pyrite-type SnN2 (T/K = 600) was studied in DFT (r2SCAN), where its phononic part of the thermal conductivity equals 25 W/(m K), its κL (isotopically pure) equals 26 W/(m K), its polycrystalline lattice thermal conductivity (100 nm grain size) equals 12 W/(m K), its lattice contribution to the thermal diffusivity equals 7.3 mm²/s, its heat capacity at constant volume (Cv) equals 3.37 MJ/(m³ K) and its heat-capacity-weighted anharmonic linewidth-to-frequency ratio in percent equals 1.5.

Within DFT (r2SCAN), WTi3 [Fm-3m, #225] (T/K = 300) (remark: metallic, and in good metals electrons carry most of the heat; the lattice part leaves out scattering by electrons, so may be too high) is found to have a phononic part of the thermal conductivity of 6.0 W/(m K), a κL (isotopically pure) of 6.1 W/(m K), a polycrystalline lattice thermal conductivity (100 nm grain size) of 5.1 W/(m K), a lattice contribution to the thermal diffusivity of 2.5 mm²/s, a heat capacity at constant volume (Cv) of 2.38 MJ/(m³ K) and a heat-capacity-weighted anharmonic linewidth-to-frequency ratio in percent of 2.0.

TaIrZnO6 [P4_2nm, #102] (T/K = 300) was studied in DFT (r2SCAN), where its lattice thermal conductivity (κl) along [100] equals 5.5 W/(m K), its lattice contribution to the b-axis thermal conductivity equals 5.5 W/(m K) and its c-axis lattice thermal conductivity equals 5.1 W/(m K).

Ca3Sr3As4P2 [P-62m, #189] (T/K = 300) was studied in r2SCAN+rVV10, where its lattice thermal conductivity (κl) along [100] equals 3.5 W/(m K), its lattice contribution to the b-axis thermal conductivity equals 3.5 W/(m K) and its c-axis lattice thermal conductivity equals 3.6 W/(m K).

tetragonal TiMg2O4 (T/K = 300) was studied in DFT (r2SCAN), where its lattice thermal conductivity (κl) along [100] equals 13 W/(m K), its lattice contribution to the b-axis thermal conductivity equals 13 W/(m K) and its c-axis lattice thermal conductivity equals 13 W/(m K).

Cu3(AsO4)2 [P-1] (at 600 K) was studied in DFT (r2SCAN), where its phononic part of the thermal conductivity equals 3.3 W/(m K), its κL (isotopically pure) equals 3.3 W/(m K), its polycrystalline lattice thermal conductivity (100 nm grain size) equals 2.7 W/(m K), its lattice contribution to the thermal diffusivity equals 1.0 mm²/s, its heat capacity at constant volume (Cv) equals 3.18 MJ/(m³ K) and its heat-capacity-weighted anharmonic linewidth-to-frequency ratio in percent equals 4.4.

PdSm2BaO5 [P4/mbm, #127] (T/K = 300) was studied in DFT (r2SCAN), where its phononic part of the thermal conductivity equals 3.2 W/(m K), its κL (isotopically pure) equals 3.3 W/(m K), its polycrystalline lattice thermal conductivity (100 nm grain size) equals 2.6 W/(m K), its lattice contribution to the thermal diffusivity equals 1.3 mm²/s, its heat capacity at constant volume (Cv) equals 2.40 MJ/(m³ K) and its heat-capacity-weighted anharmonic linewidth-to-frequency ratio in percent equals 2.8.

Within DFT (r2SCAN), CrGa2InS6 [C2/c, #15] (T/K = 300) is found to have a lattice thermal conductivity (κl) along [100] of 2.0 W/(m K), a lattice contribution to the b-axis thermal conductivity of 2.0 W/(m K) and a c-axis lattice thermal conductivity of 2.5 W/(m K).

Bi2Sr2Te5 [P-3m1, #164] (T/K = 300) was studied in r2SCAN+rVV10, where its phononic part of the thermal conductivity equals 1.7 W/(m K), its κL (isotopically pure) equals 1.7 W/(m K), its polycrystalline lattice thermal conductivity (100 nm grain size) equals 1.3 W/(m K), its lattice contribution to the thermal diffusivity equals 1.5 mm²/s, its heat capacity at constant volume (Cv) equals 1.13 MJ/(m³ K) and its heat-capacity-weighted anharmonic linewidth-to-frequency ratio in percent equals 1.7.

Within r2SCAN+U, NiSO4 [Pmn2_1, #31] (T/K = 300) is found to have a phononic part of the thermal conductivity of 6.5 W/(m K), a κL (isotopically pure) of 6.6 W/(m K), a polycrystalline lattice thermal conductivity (100 nm grain size) of 4.5 W/(m K), a lattice contribution to the thermal diffusivity of 2.5 mm²/s, a heat capacity at constant volume (Cv) of 2.57 MJ/(m³ K) and a heat-capacity-weighted anharmonic linewidth-to-frequency ratio in percent of 1.6.

Al2S3 [Cc] (at 300 K) was studied in DFT (r2SCAN), where its lattice thermal conductivity (κl) along [100] equals 9.9 W/(m K), its lattice contribution to the b-axis thermal conductivity equals 7.6 W/(m K) and its c-axis lattice thermal conductivity equals 13 W/(m K).

Within DFT (r2SCAN), Ta2La2O7F2 [C2/m, #12] (T/K = 600) is found to have a phononic part of the thermal conductivity of 3.2 W/(m K), a κL (isotopically pure) of 3.2 W/(m K), a polycrystalline lattice thermal conductivity (100 nm grain size) of 2.7 W/(m K), a lattice contribution to the thermal diffusivity of 1.2 mm²/s, a heat capacity at constant volume (Cv) of 2.72 MJ/(m³ K) and a heat-capacity-weighted anharmonic linewidth-to-frequency ratio in percent of 5.3.